GdRu2 [P63/mmc] by MACE-MPA-0 (a learned potential that was trained on PBE), at its own relaxed structure and not DFT's -> unit cell volume (12 atoms) 217.3 Å³, volume per atom 18.11 Å³
UCo2 [Fd-3m] by r²SCAN -> cell volume V (24 atoms) 326.2 Å³
Au7V5 [#12] by r²SCAN -> volume of the unit cell (Z = 2) 391.2 Å³, volume per atom 16.30 Å³
Mg5S2Se2Te2Zn [#1] by LDA -> unit-cell volume 306.3 Å³, number of formula units Z 1
AlAs2Ga [#166] by GFN1-xTB (tight binding) -> unit cell volume (hexagonal axes, 12 atoms) 216.5 Å³
AlNb2 [#139] by rev-vdW-DF2 -> cell volume V 104.9 Å³, number of atoms in the cell 6
MgO4Zn3 [#8] by SevenNet-0+D3(BJ) (machine-learned potential) -> conventional cell volume 193.5 Å³, number of formula units Z 2
LuAg4 [I4/m] by r²SCAN -> unit cell volume 186.1 Å³, number of atoms in the cell 10
Ag3As [#25] by GGA-PBEsol -> unit cell volume 68.48 Å³, number of formula units Z 1, volume per atom 17.12 Å³
Cu4LiPd [#51] by r²SCAN -> unit cell volume 145.3 Å³, number of formula units Z 2
Al3CaO7Sc [#9] by HSE -> volume of the conventional unit cell (Z = 4) 643.2 Å³
InNaTe2 [#140] by rVV10 -> cell volume 514.2 Å³, number of atoms in the cell 16
W2Si [I4/mcm] by PET-MAD-S 1.6 (machine-learned potential) -> unit cell volume (Z = 4) 172.6 Å³
Ba3BeN2S [P4/mmm] by GGA-PBEsol -> unit-cell volume 164.5 Å³, number of formula units Z 1
BiIn2LiSe2 [#119] by PET-MAD-S 1.6 (machine-learned potential) -> cell volume 360.1 Å³, number of formula units Z 2
Ga4S2SeTe [#6] by GGA-PBEsol -> unit-cell volume 206.7 Å³, number of atoms in the cell 8